DFT results

HSE06 gives Ir2MnTe6 (space group C2/m, #12) a density of states within about 0.2 eV of the Fermi level of 0.339 states/eV per atom, a spin polarisation near the Fermi level of 17.43 % and a largest spin moment on one atom of 4.160 μB.